At the r2SCAN level, Mg6AgAu3 [P21/m] shows an Ag-site Vzz of 1.55 ×10²¹ V/m² and an EFG asymmetry parameter η at the Ag site of 0.66.
At the r2SCAN level, Al2ZrSc4 [R-3m, No. 166] shows a Zr-site Vzz of -0.55 ×10²¹ V/m², an EFG asymmetry parameter η at the Zr site of 0.00, a magnitude of the Zr quadrupole coupling constant of 2.34 MHz, a highest pure quadrupole resonance frequency of zirconium of 0.703 MHz, an Al-site Vzz of 0.70 ×10²¹ V/m² and an EFG asymmetry parameter η at the Al site of 0.00.